Simulation summary

[r2SCAN+U] InNpBr4 [C2/c, No. 15]: mean Bader atomic volume of indium = 32.7 Å3, mean Bader atomic volume of neptunium = 22.9 Å3, mean Bader atomic volume of bromine = 40.5 Å3
[PBEsol] Y2Ag2Ga [Cmmm], on the lattice of Y2Cu2Ga: lowest optical-branch frequency at the BZ center (negative for an imaginary mode) = 57.33 1/cm
[r2SCAN] lead hexafluorozirconate [Cmme, No. 67] (remark: has imaginary modes): ion-clamped dielectric constant = 2.89, ionic dielectric constant = 15.4, refr. index = 1.70, optical anisotropy Δn = 0.022, below-gap reflectance = 0.067, electronic polarizability = 10.4 Å³ per formula unit
[r2SCAN] Ca3Ti2O7 [Imm2] (remark: signs depend on the cell's orientation): SHG tensor component d32 = 4.16 pm/V, SHG tensor component d33 = 4.15 pm/V, SHG tensor component d31 = 3.32 pm/V
[r2SCAN with HSE06 band edges] In2TeO6 [P321], Te on In's site, site 3f at 0.71 0 0.5, in the growth that favours it most (remark: further charges may be stable): defect formation energy at the valence band maximum (q = +3) = -5.59 eV, defect formation energy at the valence band maximum (q = +2) = -3.56 eV, defect formation energy at the valence band maximum (q = +1) = -1.79 eV
[r2SCAN] AlSb2O4Br [P4/mmm, No. 123]: enthalpy of formation = -1.7 eV/atom
[r2SCAN] Ti3Nb4Mo2 [C2/m, No. 12]: second-order elastic constant C46 = 7.7 GPa
[HSE06] Na3LuF6 [R3, No. 146]: lowest optical-branch frequency at the BZ center (negative for an imaginary mode) = 126.7 1/cm
[r2SCAN+U] CoTi4(PO4)6 [R-3, No. 148]: enthalpy of formation = -2.7 eV/atom
[r2SCAN+rVV10 with HSE06 band edges] Fm-3m Cu(100) on Fm-3m ScN(100) (remark: this method failed a lab check: a barrier's change between two metals on one substrate): electron barrier height = 0.0677 eV, hole barrier height = 0.856 eV
[r2SCAN+rVV10] SrPdBi [P-6m2]: number of electrons in occupied 4d states per Pd atom = 9.5, occupied Pd 4d band center relative to the Fermi level = -2.57 eV, number of electrons in occupied 6s states per Bi atom = 1.8, occupied Bi 6s band center relative to the Fermi level = -10.97 eV, number of electrons in occupied 6p states per Bi atom = 4.1, occupied Bi 6p band center relative to the Fermi level = -2.39 eV
[r2SCAN+rVV10] Pb2ScInBr8 [P2/m, No. 10]: enthalpy of formation = -1.2 eV/atom
[r2SCAN] Ta2NbAl [P4/mmm, No. 123]: Ta 5d contribution to N(EF) in states per eV per Ta atom = 0.64, Nb 4d contribution to N(EF) in states per eV per Nb atom = 0.36, Al 3p contribution to N(EF) in states per eV per Al atom = 0.074
[PBEsol] Cu2PdZn4 [I4/mmm, No. 139]: lowest optical-branch frequency at the BZ center (negative for an imaginary mode) = 48.99 1/cm, phonon-limited basal-plane resistivity at 300 K = 13.68 μΩ-cm, c-axis electron-phonon resistivity at 300 K = 7.554 μΩ-cm, λe-ph = 0.293, electron mean free path (EMFP) at 300 K = 14.70 nm
[r2SCAN] Mg3Zr2In3 [Pmmm, No. 47]: shear modulus = 53.8 GPa, Young's modulus = 130 GPa, Poisson's ratio = 0.21, density ρ = 5.82 g/cm³, bulk modulus −V(∂P/∂V) = 75.4 GPa, universal anisotropy = 0.13
[r2SCAN] RbInS2 [R-3m, No. 166]: effective mass of electrons = 0.23 m_0
[r2SCAN+U and PBEsol+U] Co3MnTe4 [P-43m]: maximum longitudinal piezoelectric coefficient e33* = 0.31 C/m2, largest longitudinal piezoelectric charge coefficient = 7.9 pC/N, maximum shear piezoelectric coefficient d = 13.8 pC/N, absolute value of the hydrostatic piezoelectric charge coefficient = 0.0 pC/N, largest longitudinal piezoelectric voltage constant = 68.2 mV m/N, highest electromechanical coupling constant K² (thickness mode) = 1.6 %
[r2SCAN+U ΔSCF, scaled to measurement] Lu2Si2O7 [P43212]: estimated energy of the first Ce³⁺ 4f–5d absorption band = 3.54 eV
[optB88-vdW] Y2Pt4PbGe [P-3m1, No. 164], superlattice period 1 + 1: theoretical bandgap energy = 0.0 eV
[vdW-DF-C09] SrTaO2 [C2/m, No. 12], lattice parameters set to CaTaO2 values: theoretical bandgap energy = 0.0 eV
[r2SCAN with spin–orbit coupling] Sr5Te4S [I4/mmm], electrons: thermoelectric power (TEP) at 300 K with doping of 1e+18 per cubic centimetre = -468 uV/K, thermoelectric power (TEP) at 300 K with doping of 1e+19 per cubic centimetre = -278 uV/K, thermoelectric power (TEP) at 300 K with doping of 1e+20 per cubic centimetre = -113 uV/K, thermoelectric power (TEP) at 300 K with doping of 1e+21 per cubic centimetre = -29 uV/K
[r2SCAN] Co3Pt5 [P4/mmm, No. 123]: ε1 at 633 nm = -15, imaginary part of the dielectric function at 633 nm = 25
[r2SCAN+rVV10] Sr5Bi3O [I4/mcm, No. 140]: net magnetization = 0.0 μB/atom
[r2SCAN+rVV10] glassy Y0.9Hf0.1O1.55 (remark: a learned potential made the glass): density ρ = 5.531 g/cm³, Young's modulus = 118.168 GPa, average coordination number of the cations = 6.071, average bond length = 2.261 angstrom, energy of formation = -3.821 eV/atom